Computed values

HSE06 run on ZnLa2Ca in P4/mmm, #123 finished: bulk elastic modulus = 28 GPa
r2SCAN run on Sn6ZnMg5Sb12 in I-4, #82 finished: bulk elastic modulus = 42 GPa
r2SCAN+U run on K2Ni2S3O12 in P213, #198 finished: bulk elastic modulus = 67 GPa
SevenNet-0 (machine-learned potential) run on Ti2HfBa3O9 in P-3m1, #164 finished: bulk elastic modulus = 161 GPa
r2SCAN run on Ca2SrF6 in I4/mmm, #139 finished: bulk elastic modulus = 84 GPa
PBEsol run on wurtz-stannite ZnAg2SiS4 finished: bulk elastic modulus = 71 GPa
EAM (force field) run on PtTaZr in P4/nmm, #129 (remark: doubtful: it relaxed to a cell whose proportions differ from the given one's by over 8%) finished: bulk elastic modulus = 153 GPa
MACE-MPA-0 (machine-learned potential) run on TiZnN2 in I-42d, #122 finished: bulk elastic modulus = 150 GPa
MACE-MPA-0 (machine-learned potential) run on LiNi3 in Pm-3m, #221 finished: bulk elastic modulus = 131 GPa
r2SCAN run on SnGaPt4 in P4/mmm, #123 finished: bulk elastic modulus = 176 GPa
SevenNet-l3i5 (machine-learned potential) run on Cu5Co6Nb in Cmmm, #65 finished: bulk elastic modulus = 196 GPa
r2SCAN run on Cr3B4 in Immm, #71 finished: bulk elastic modulus = 215 GPa
r2SCAN+U run on Sr4Nb3VO12 in Im-3m finished: bulk elastic modulus = 170 GPa
r2SCAN run on ZrCs2F6 in P-3m1, #164 finished: bulk elastic modulus = 25 GPa
r2SCAN run on Sr2AgSn3 in Cm finished: bulk elastic modulus = 44 GPa
r2SCAN run on PuAg3Li2O6 in C2/m, #12 finished: bulk elastic modulus = 77 GPa
r2SCAN+rVV10 run on MgLaTe2 in Amm2, #38 finished: bulk elastic modulus = 46 GPa
r2SCAN run on Ac4Mn3AlSi4B12 in C222 finished: bulk elastic modulus = 120 GPa
r2SCAN+rVV10 run on In5ZnSe8 in F-43m, #216 finished: bulk elastic modulus = 61 GPa
r2SCAN run on Ni2BaP2 in I4/mmm, #139 finished: bulk elastic modulus = 81 GPa
PBEsol run on In3Ga3As4Sb2 in P3m1 finished: bulk elastic modulus = 55 GPa
r2SCAN run on SrCa2O3 in P-3m1 finished: bulk elastic modulus = 108 GPa
r2SCAN run on SrMg2Ag4Al in R-3m finished: bulk elastic modulus = 51 GPa
PBEsol run on Mn3Si in Pm-3m finished: bulk elastic modulus = 235 GPa
r2SCAN run on LaRuGa in P4/nmm finished: bulk elastic modulus = 62 GPa
r2SCAN run on OsLa6O12 in R-3, #148 finished: bulk elastic modulus = 129 GPa
r2SCAN+rVV10 run on SnZnCaP2 in P63mc, #186 finished: bulk elastic modulus = 62 GPa
r2SCAN run on L12 Pt3Fe finished: bulk elastic modulus = 250 GPa
r2SCAN run on Cu4MnMg in F-43m, #216 finished: bulk elastic modulus = 115 GPa
r2SCAN+U+rVV10 run on FeKCl4 in Pnna, #52 finished: bulk elastic modulus = 14 GPa
PBEsol run on Cs2KPdCl5F in Cm finished: bulk elastic modulus = 20 GPa
r2SCAN run on Hf4Ir7Ge6 in Im-3m finished: bulk elastic modulus = 222 GPa